DFT results

[r²SCAN+rVV10] Hg₃CdSe₄ (space group #121): volume of the conventional unit cell = 461.9 Å³, number of formula units Z = 2, volume per atom = 28.87 Å³
[MACE-MPA-0 (machine-learned potential)] wolframite-type scandium tantalate (space group #13): cell volume V (Z = 2) = 143.7 Å³, volume per atom = 11.97 Å³
[r2SCAN] SrZn₂MoN₄ (space group #92): unit cell volume = 444.2 Å³, number of formula units Z = 4
[r2SCAN] YIn₂As₃ (space group #139): unit cell volume (Z = 2) = 286.0 Å³
[PBEsol] NbVO4 (space group Pmn21): unit cell volume = 130.6 Å³, number of formula units Z = 2, volume per atom = 10.88 Å³
[EAM (force field)] FeCo₄Ni₈ (space group #12): volume of the unit cell = 286.7 Å³, number of formula units Z = 2
[r2SCAN] EuCuP (space group P63/mmc): unit cell volume = 116.4 Å³, number of formula units Z = 2, volume per atom = 19.40 Å³
[r²SCAN+rVV10] PbBrCl5 (space group C2/c): unit cell volume = 1091 Å³, number of formula units Z = 4
[r2SCAN] CaMg3O4 (space group Cmmm): unit cell volume (16 atoms) = 167.1 Å³, volume per atom = 10.44 Å³
[r2SCAN] ScZr2Fe (space group Pnma): volume of the unit cell (Z = 4) = 327.0 Å³, volume per atom = 20.44 Å³
[r²SCAN+U] KVTeO₆ (space group #143): unit-cell volume (Z = 1) = 134.4 Å³
[MACE-MPA-0 (machine-learned potential)] LiC6 (space group P6/mmm): cell volume V (7 atoms) = 59.52 Å³